rutile NiF2 by LAK => maximum atom-resolved spin moment 1.762 μ_B; vs expt.: ordered moment 2 μB (rutile, for Ni)